DFT results

1. SnV<sub>2</sub>WO<sub>8</sub> in Cmmm: hybrid DFT (HSE06) largest unsigned sphere-projected magnetic moment among vanadium sites 1.53 μ_B